| Crystal | Symmetry | System | Theory | Sommerfeld coefficient γ [mJ/(mol K²)] | experiment |
|---|---|---|---|---|---|
| BaPd$_{2}$Sn$_{2}$ | C2/m, monoclinic | uniaxial [100] strain of +0.8% | PBEsol+DMFT | 6.420 | - |
| Br$_{6}$Li$_{2}$Mo | R$\bar{3}$, rhombohedral | - | PBEsol+DMFT | 100.80 | - |
| AlMgNi$_{2}$ | P4/mmm, tetragonal | - | PBEsol+DMFT | 5.540 | - |
| MgMn$_{2}$Sc$_{3}$ | P4/mmm, tetragonal | - | PBEsol+DMFT | 75.60 | - |
| Al$_{5}$Co$_{2}$Ni$_{2}$Pt | Cm, monoclinic | - | PBEsol+DMFT | 23.44 | - |
| Cu$_{6}$InO$_{8}$ | Fm$\bar{3}$m, cubic | - | PBEsol+DMFT | 132.53 | - |
| WRu2Ni | P4/mmm | - | PBEsol+DMFT | 6.572 | - |
| Al$_{3}$Ni$_{2}$Ru | P4/mmm, tetragonal | - | PBEsol+DMFT | 5.244 | - |
| CoRuY$_{2}$ | - | (110) film, t ≈ 7 Å, outermost Co atoms replaced with Pt | PBEsol+DMFT | 12.024 | - |
| CuNiSb$_{2}$Sr$_{2}$ | P$\bar{6}$m2, hexagonal | (0001) biaxial strain, ε = -1.2% | PBEsol+DMFT | 10.842 | - |
| Al$_{5}$CoCu | R3m, rhombohedral | - | PBEsol+DMFT | 11.340 | - |
| NbTaTe$_{8}$VW | Cm, monoclinic | - | PBEsol+DMFT | 37.63 | - |
| C$_{3}$Hf$_{2}$Mo$_{2}$ | I4/mmm, tetragonal | - | PBEsol+DMFT | 8.883 | - |
| AlB2-type B$_{2}$Ti | - | uniaxial [11$\bar{2}$0] strain of +3.6% | PBEsol+DMFT | 1.008 | unstrained B2Ti (P6/mmm): Sommerfeld coefficient 1.401 mJ/(mol K²) |
| C14 Co$_{3}$Nb$_{2}$Si | - | - | PBEsol+DMFT | 19.422 | - |
| GeMn$_{3}$ | P6$_{3}$/mmc, hexagonal | - | PBEsol+DMFT | 76.56 | GeMn3 (phase not stated): Sommerfeld coefficient 22.48 mJ/(mol K²) (single crystal, fit over 2-15 K, low-temperature specific heat) |
| CoZn | Pm-3m | - | PBEsol+DMFT | 10.674 | - |
| Mo4AuGeC2 | P-6m2 | - | PBEsol+DMFT | 10.576 | - |
| LaPd4Hg | F-43m | - | PBEsol+DMFT | 6.552 | - |
| As$_{2}$LiNi$_{2}$ | Fmmm, orthorhombic | - | PBEsol+DMFT | 7.755 | - |
| CoSiTa$_{4}$ | I422, tetragonal | - | PBEsol+DMFT | 15.678 | - |
| beta-BMn | - | ε$_{biax}$ = +1.5% in the (010) plane, all other strains zero | PBEsol+DMFT | 21.08 | unstrained BMn (Pnma): Sommerfeld coefficient 5.48 mJ/(mol K²) |
| AsHfNbP | P6$_{3}$mc, hexagonal | cell parameters taken from HfZrAsP | PBEsol+DMFT | 4.856 | - |
| In$_{2}$MoNi$_{12}$V | I4/mmm, tetragonal | - | PBEsol+DMFT | 33.82 | - |